Simulation summary

Crystal  Theory  Remark  Vibrational entropy at 300 K [k_B per atom]  Zero-point energy [meV/atom]
amorphous Hf0.3Zr0.25Ti0.23Al0.22Ox  r2SCAN+rVV10  a learned potential made the glass  2.13  74.5
amorphous Si0.58C0.111N0.309:H (19 at.% H, 2.020 g/cm3)  r2SCAN+rVV10  a learned potential made the glass  1.44  122
amorphous Hf0.51Sr0.34La0.15Ox  r2SCAN+rVV10  a learned potential made the glass  2.86  58.0
amorphous Al55B26Si19 oxynitride with 5% N  r2SCAN+rVV10  a learned potential made the glass  1.56  104